First-principles data

At the r²SCAN+rVV10 level, C16H12O5S in P-1 shows a calculated band-gap energy of 2.74 eV.
According to hybrid DFT (HSE06), Pt17SiO36 in P-3m1 has a calculated band-gap energy of 2.77 eV.
At the DFT (r2SCAN) level, NbPtAg3Pd in P1 shows a calculated band-gap energy of 0.00 eV.
At the BLYP level, CdZn3Ge2O8 in R-3m (on the lattice of CdZn3Sn2O8) shows a calculated band-gap energy of 0.75 eV.
According to hybrid DFT (HSE06), BaRhF6 in R-3, no. 148 has a calculated band-gap energy of 2.18 eV.
According to MN12-SX, Ag2HgGeSe2Te2 in Fmm2, no. 42 has a calculated band-gap energy of 0.16 eV.
At the hybrid DFT (HSE06) level, K4WO5 in I4, no. 79 shows a calculated band-gap energy of 4.77 eV.
At the hybrid DFT (HSE06) level, CsHIF in Cm shows a calculated band-gap energy of 5.28 eV.
At the HSE06+D3(BJ) level, VSn2Se6 in R-3, no. 148 (remark: not the ground state; doubtful) shows a calculated band-gap energy of 0.00 eV.
At the hybrid DFT (HSE06) level, BaMgTe2O7 in Ama2, no. 40 shows a calculated band-gap energy of 3.81 eV.
At the hybrid DFT (HSE06) level, B2O3 in Cc, no. 9 shows a calculated band-gap energy of 9.78 eV. In experiments on B2O3 (amorphous), the optical gap is 7.2 eV (UV absorption edge).
According to hybrid DFT (HSE06), BaScBS4 in P21/m, no. 11 has a calculated band-gap energy of 2.39 eV.
At the HSE06+D3(BJ) level, NbS2 in R-3m, no. 166 (under biaxial strain of +2.4% in the (0001) plane, other dimensions fixed) shows a calculated band-gap energy of 0.00 eV. In the lab, unstrained NbS2 (phase not stated) shows a band gap of 0 eV (a metal, no gap).
According to HSE06+D3, Ag2CdSnSe2S2 in C2, no. 5 has a calculated band-gap energy of 1.09 eV.
According to DFT (r2SCAN), Ti3BeB5 in R32 has a calculated band-gap energy of 0.00 eV.
At the hybrid DFT (HSE06) level, Co3Ir in Cmmm, no. 65 shows a calculated band-gap energy of 0.00 eV.
At the hybrid DFT (HSE06) level, Pt2CuAu in C2/m, no. 12 shows a calculated band-gap energy of 0.00 eV.
At the hybrid DFT (HSE06) level, MgZn5S3Se3 in P3m1 shows a calculated band-gap energy of 2.80 eV.
According to HSE06+D3, C5FeO5 in C2/c, no. 15 (under 2 GPa pressure) has a calculated band-gap energy of 4.77 eV.
According to hybrid DFT (HSE06), the Sc6NiZn5 (010) surface in Cmmm, no. 65 (t_film = 20.8 Å) has a calculated band-gap energy of 0.00 eV.
According to hybrid DFT (HSE06), In4NSb3 in P3m1, no. 156 has a calculated band-gap energy of 0.00 eV.
According to DFT (r2SCAN), NiPtAuZn in P4/mmm, no. 123 (periodic 2/2 multilayer) has a calculated band-gap energy of 0.00 eV.
At the hybrid DFT (HSE06) level, Mo2Pd5Ir in Amm2, no. 38 shows a calculated band-gap energy of 0.00 eV.
At the r²SCAN+U level, LaCoAsO6 in C2, no. 5 shows a calculated band-gap energy of 1.68 eV.